First-principles data

We ran HSE06 on aluminum replacing yttrium in cubic yttrium(III) oxide and found that its total magnetisation (charge state +2) is 2 Bohr magnetons, its total magnetisation (charge state +1) is 1 Bohr magnetons, its total magnetisation (charge state 0) is 0 Bohr magnetons and its total magnetisation (charge state -1) is 1 Bohr magnetons.
When a defect pair of a germanium vacancy and antimony replacing germanium in rutile germanium oxide is calculated with HSE06 (remark: the host may rearrange around Sb_Ge–v_Ge(+3); a lower state of Sb_Ge–v_Ge(+3) may be missing), the total magnetisation (charge state +3) is 2 Bohr magnetons.
When a defect pair of an aluminum vacancy and gallium replacing aluminum in theta-aluminium oxide is calculated with HSE06 (remark: Ga_Al–v_Al(-3) may not be converged), the total magnetisation (charge state -3) is 0 Bohr magnetons.
We ran HSE06 on a defect pair of zinc replacing gallium and nitrogen replacing phosphorus in zinc-blende gallium(III) phosphide and found that its total magnetisation (charge state -1) is 0 Bohr magnetons.
When a defect pair of a hafnium vacancy and a silicon-on-hafnium antisite defect in zircon-type hafnium orthosilicate is calculated with HSE06 (remark: the host may rearrange around Si_Hf–v_Hf(+3); another spin is within 0.1 eV), the total magnetisation (charge state +3) is 5 Bohr magnetons.